r2SCAN+rVV10 gives C<sub>13</sub>H<sub>22</sub>O in P2<sub>1</sub>, No. 4 a mean electron effective mass of 11.00 m_e.
r²SCAN predicts that Y<sub>6</sub>GeAs<sub>2</sub>S<sub>3</sub> in C2/m, No. 12 has a shear modulus of 57.4 GPa, a Young's modulus of 140 GPa, a Poisson ratio of 0.22, a density of 5.09 g/cm³, a hydrostatic bulk modulus of 84.3 GPa and a universal anisotropy index of 0.51.
PBEsol+DMFT predicts that Mn<sub>3</sub>BeTe<sub>4</sub> in P-4m2, No. 115 has a largest lasting moment of a d shell in the paramagnet of 4.798 μB and a largest instantaneous moment of a d shell of 4.819 μB.
r²SCAN predicts that Sc<sub>2</sub>BC<sub>2</sub> in I4/mmm, No. 139 has a reflectance (450 nm) of 31 %, a reflectance (550 nm) of 40 %, a reflectance (633 nm) of 37 % and a reflectance (650 nm) of 37 %.
r²SCAN gives TaSrAsO<sub>6</sub> in P312, No. 149 an energy above hull of 71 meV/atom, a cohesive energy of 5.84 eV/atom, a density of 6.00 g/cm³ and a formation energy with spin-orbit coupling of -2.542 eV/atom.
r²SCAN predicts that the (0001) face of Nb<sub>2</sub>SrBa<sub>3</sub>O<sub>9</sub> in P-3m1, No. 164 (terminated by a half layer of Sr over BaO<sub>3</sub>, from the bulk band edges) has a surface ionization energy of 2.77 eV.
r2SCAN+rVV10 gives the orthorhombic GeAsSe(001)/cubic Lu<sub>2</sub>O<sub>3</sub>(100) interface a work of separation of 0.895 J/m², a shortest distance across of 1.81 Å and an interface dipole of 0.949 eV.
r²SCAN gives OsLaGe<sub>3</sub> in I4mm, No. 107 a plasma energy of 3.7 eV, a root mean square Fermi speed of 0.53 ×10⁶ m/s, a states of both spins at Fermi level of 0.39 per eV per atom, an electron phonon coupling lambda of 0.39, a transport electron phonon coupling of 0.40 and a phonon energy below which half of the transport coupling lies of 14 meV.